monoclinic NiMg3Y (P21/m, no. 11) was studied in DFT-r2SCAN, where its optical reflectivity R at 450 nm equals 62 %, its optical reflectivity R at 550 nm equals 65 %, its optical reflectivity R at 633 nm equals 64 % and its optical reflectivity R at 650 nm equals 64 %. hexagonal Rh (P63/mmc, no. 194) was studied in DFT-r2SCAN, where its optical reflectivity R at 450 nm equals 78 %, its optical reflectivity R at 550 nm equals 81 %, its optical reflectivity R at 633 nm equals 80 % and its optical reflectivity R at 650 nm equals 80 %. HfZnAl4 (Cmmm) was studied in DFT-r2SCAN, where its optical reflectivity R at 450 nm equals 68 %, its optical reflectivity R at 550 nm equals 67 %, its optical reflectivity R at 633 nm equals 66 % and its optical reflectivity R at 650 nm equals 66 %. La3Cu2Al4 (C2/m) was studied in DFT-r2SCAN, where its optical reflectivity R at 450 nm equals 57 %, its optical reflectivity R at 550 nm equals 57 %, its optical reflectivity R at 633 nm equals 58 % and its optical reflectivity R at 650 nm equals 58 %. Within DFT-r2SCAN, orthorhombic Zn6Sc5Ca (Immm, no. 71) is found to have an optical reflectivity R at 450 nm of 47 %, an optical reflectivity R at 550 nm of 47 %, an optical reflectivity R at 633 nm of 50 % and an optical reflectivity R at 650 nm of 50 %. cubic Mg2Sc6C (Fm-3m, no. 225) was studied in DFT-r2SCAN, where its optical reflectivity R at 450 nm equals 42 %, its optical reflectivity R at 550 nm equals 45 %, its optical reflectivity R at 633 nm equals 49 % and its optical reflectivity R at 650 nm equals 51 %. Within DFT-r2SCAN, tetragonal Sn3GaPt4Y2 (P-4m2, no. 115) is found to have an optical reflectivity R at 450 nm of 39 %, an optical reflectivity R at 550 nm of 42 %, an optical reflectivity R at 633 nm of 48 % and an optical reflectivity R at 650 nm of 50 %. tetragonal Ir4TiY2P3 (P-4m2, no. 115) was studied in DFT-r2SCAN, where its optical reflectivity R at 450 nm equals 46 %, its optical reflectivity R at 550 nm equals 43 %, its optical reflectivity R at 633 nm equals 39 % and its optical reflectivity R at 650 nm equals 39 %. tetragonal Bi2CuLa (P4/nmm, no. 129) was studied in r²SCAN+rVV10, where its optical reflectivity R at 450 nm equals 54 %, its optical reflectivity R at 550 nm equals 49 %, its optical reflectivity R at 633 nm equals 50 % and its optical reflectivity R at 650 nm equals 50 %. hexagonal Al3In2IrSc3 (P-62m, no. 189) was studied in DFT-r2SCAN, where its optical reflectivity R at 450 nm equals 43 %, its optical reflectivity R at 550 nm equals 51 %, its optical reflectivity R at 633 nm equals 52 % and its optical reflectivity R at 650 nm equals 52 %. Within DFT-r2SCAN, hexagonal Rh6LaSiSb3 (P-6m2, no. 187) is found to have an optical reflectivity R at 450 nm of 52 %, an optical reflectivity R at 550 nm of 54 %, an optical reflectivity R at 633 nm of 51 % and an optical reflectivity R at 650 nm of 51 %. cubic Rh4Pd3BaO12 (Im-3, no. 204) was studied in DFT-r2SCAN, where its optical reflectivity R at 450 nm equals 39 %, its optical reflectivity R at 550 nm equals 33 %, its optical reflectivity R at 633 nm equals 31 % and its optical reflectivity R at 650 nm equals 31 %. Within DFT-r2SCAN, hexagonal In3RhCa3Ge2 (P-62m, no. 189) is found to have an optical reflectivity R at 450 nm of 46 %, an optical reflectivity R at 550 nm of 56 %, an optical reflectivity R at 633 nm of 50 % and an optical reflectivity R at 650 nm of 48 %. Within DFT-r2SCAN, tetragonal Ga4Pd3RhLa2 (P-4m2, no. 115) is found to have an optical reflectivity R at 450 nm of 47 %, an optical reflectivity R at 550 nm of 57 %, an optical reflectivity R at 633 nm of 59 % and an optical reflectivity R at 650 nm of 60 %. Within DFT-r2SCAN, orthorhombic ordered Mg1.5Zn4.5Ag (Immm, no. 71) is found to have an optical reflectivity R at 450 nm of 74 %, an optical reflectivity R at 550 nm of 78 %, an optical reflectivity R at 633 nm of 78 % and an optical reflectivity R at 650 nm of 78 %. Within DFT-r2SCAN, tetragonal Ga6IrY (P4/mmm, no. 123) is found to have an optical reflectivity R at 450 nm of 55 %, an optical reflectivity R at 550 nm of 59 %, an optical reflectivity R at 633 nm of 58 % and an optical reflectivity R at 650 nm of 57 %. monoclinic SnLa4As2S (P2/m, no. 10) was studied in r²SCAN+rVV10, where its optical reflectivity R at 450 nm equals 31 %, its optical reflectivity R at 550 nm equals 32 %, its optical reflectivity R at 633 nm equals 31 % and its optical reflectivity R at 650 nm equals 31 %. Within DFT-r2SCAN, YNi2Zn4 (P42/mnm) is found to have an optical reflectivity R at 450 nm of 56 %, an optical reflectivity R at 550 nm of 58 %, an optical reflectivity R at 633 nm of 62 % and an optical reflectivity R at 650 nm of 63 %. Within DFT-r2SCAN, tetragonal Rh2YSi2 (P4/nmm, no. 129) is found to have an optical reflectivity R at 450 nm of 45 %, an optical reflectivity R at 550 nm of 49 %, an optical reflectivity R at 633 nm of 49 % and an optical reflectivity R at 650 nm of 49 %. Ti2Ir (Cmcm) was studied in DFT-r2SCAN, where its optical reflectivity R at 450 nm equals 51 %, its optical reflectivity R at 550 nm equals 58 %, its optical reflectivity R at 633 nm equals 61 % and its optical reflectivity R at 650 nm equals 61 %. Within DFT-r2SCAN, Sr2Pt4Zn3Sn (P-4m2) is found to have an optical reflectivity R at 450 nm of 54 %, an optical reflectivity R at 550 nm of 63 %, an optical reflectivity R at 633 nm of 62 % and an optical reflectivity R at 650 nm of 64 %. Within DFT-r2SCAN, tetragonal Pt3PdLa2Ge4 (P-4m2, no. 115) is found to have an optical reflectivity R at 450 nm of 43 %, an optical reflectivity R at 550 nm of 42 %, an optical reflectivity R at 633 nm of 51 % and an optical reflectivity R at 650 nm of 53 %. Within DFT-r2SCAN, ZrTa3Co2 (Fmm2) is found to have an optical reflectivity R at 450 nm of 56 %, an optical reflectivity R at 550 nm of 58 %, an optical reflectivity R at 633 nm of 62 % and an optical reflectivity R at 650 nm of 62 %. trigonal In2LaGe2 (P-3m1, no. 164) was studied in DFT-r2SCAN, where its optical reflectivity R at 450 nm equals 52 %, its optical reflectivity R at 550 nm equals 55 %, its optical reflectivity R at 633 nm equals 52 % and its optical reflectivity R at 650 nm equals 53 %.